crystal & space group & system & functional & volume [Å³ per atom] \\
\hline
Cu5Au5Sn2 & P2 & 1 + 1 superlattice & HSE06 & 16 \\
Ba2CrTe3 & Pnma & - & r2SCAN+rVV10 & 36 \\
K2Hg2CdTe4 & C2/m & - & r2SCAN+rVV10 & 33 \\
CuMnRhO6 & C2/c & - & r2SCAN+U & 10 \\
hexagonal Laves phase MoBe₂ & - & - & r2SCAN & 10 \\
triclinic MgZrPbO₅ & #2 & - & SevenNet-0 (machine-learned potential) & 13 \\
orthorhombic CsHgAlF₆ & #74 & - & r2SCAN & 16 \\
trigonal SbB₃P₂As₂ & #156 & - & LDA & 15 \\
Ba2Sr2Mg4Si3Ge & I4mm & - & PET-OMAD-S (machine-learned potential) & 26 \\
monoclinic YScIr & #12 & - & r2SCAN & 23 \\
tetragonal Rb₂MnCl₅Br & #107 & - & r2SCAN & 28 \\
hexagonal V₄AuCuC₂ & #187 & - & PET-MAD-S 1.6 (machine-learned potential) & 12 \\